First-principles data

SrNiSi₃ (I4mm)
functional: r2SCAN, harmonic
maximum phonon frequency (r2SCAN): 352 1/cm
DFT (r2SCAN) frequency of the lowest-lying period-doubling lattice mode (imaginary taken as negative): 107 1/cm
upper edge divided by lower edge of the lowest-frequency gap in the r2SCAN phonon spectrum (set to 1 without a gap): 1.04
volumetric heat capacity at 298 K in the harmonic approximation (r2SCAN): 2.196 MJ/(m³·K)

Hf₃ZnO (Cmcm)
functional: r2SCAN, harmonic
maximum phonon frequency (r2SCAN): 433 1/cm
DFT (r2SCAN) frequency of the lowest-lying period-doubling lattice mode (imaginary taken as negative): 44 1/cm
ratio of the upper to the lower edge of the first phononic band gap (r2SCAN, 1 if gapless): 1.039